Calculated properties

r2SCAN predicts that barium silver titanium sulfide (BaAg₂TiS₄) (I222) has an ωLO,max of 440 cm^-1.